DFT results

formula & space group & theory & result \\
\hline
cubic LaAl & Pm-3m, #221 & HSEsol & volume of the unit cell (Z = 1) 53.39 Å³ \\
rhombohedral CsRb2Ag3P2 & R-3m, #166 & r²SCAN+rVV10 & volume of the unit cell (hexagonal axes) 684.2 Å³; number of atoms in the cell 24 \\
orthorhombic NaBaAs2 & Pnma, #62 & r²SCAN+rVV10 & volume of the unit cell (Z = 4) 445.9 Å³ \\
hexagonal RbGe3NbO9 & P-6c2, #188 & hybrid DFT (HSE06) & volume of the unit cell (28 atoms) 445.5 Å³ \\
Ge5C7 & Cm & PET-MAD-S 1.6 (machine-learned potential) & volume of the unit cell (24 atoms) 297.4 Å³; volume per atom 12.39 Å³ \\
orthorhombic NbCuNi6 & Cmmm, #65 & vdW-DF-cx & volume of the unit cell (Z = 2) 182.7 Å³ \\
monoclinic SeS & P2, #3 & PBE+D3(BJ) & volume of the unit cell (6 atoms) 142.2 Å³ \\
trigonal EuLu2Se3 & P-3m1, #164 & DFT (r2SCAN) & volume of the unit cell (6 atoms) 143.3 Å³ \\